Computed values

## MnNiCuGa (F-43m)
r2SCAN with spin–orbit coupling results
orbital moments (spins along a, Mn): 0.009 μB
orbital moments (spins along a, Ni): 0.020 μB
orbital moments (spins along a, Cu): 0.005 μB

## NiRh5Ga4 (P4/mmm)
r2SCAN with spin–orbit coupling results
orbital moments (spins along c, Ni): 0.087 μB
orbital moments (spins along a, Ni): 0.080 μB